Calculated properties

formula  space group  method  result
NbRu$_2$Ti  Fm-3m  vdW-DF-cx  unit cell volume 239.7 Å³; number of formula units Z 4
Ga4P3As  Amm2  MACE-MPA-0 (machine-learned potential)  unit cell volume (16 atoms) 344.6 Å³
DyTm$_3$Hg$_4$  Im-3m  r2SCAN meta-GGA  unit cell volume 389.6 Å³; number of atoms in the cell 16
L10 TiAl  -  PW91  unit cell volume (Z = 1) 32.39 Å³
Ta$_5$Sb$_3$As  Cm  r2SCAN+rVV10  unit cell volume (Z = 2) 361.6 Å³
Be$_3$ZnS$_2$Te$_2$  R3m  DFT (PBE)  unit cell volume (hexagonal axes, Z = 3) 479.6 Å³; volume per atom 19.99 Å³
Ti2CO6  C222  DFT (PBE)  unit cell volume 277.5 Å³; number of formula units Z 2; volume per atom 15.42 Å³
C14H18Br2I2N2  P-1  r2SCAN+D4  unit cell volume (38 atoms) 463.3 Å³; volume per atom 12.19 Å³
ScCo$_2$Si$_2$  I4/mmm  DFT-LDA  unit cell volume (Z = 2) 128.7 Å³
HgS  C2  HSE06+D3(BJ)  unit cell volume (12 atoms) 275.5 Å³
α-Bi  -  DFT (PBE)  unit cell volume (hexagonal axes, 6 atoms) 221.2 Å³; volume per atom 36.86 Å³
C$_{15}$H$_{17}$N$_5$S$_2$  P-1  r2SCAN+rVV10  unit cell volume (78 atoms) 744.1 Å³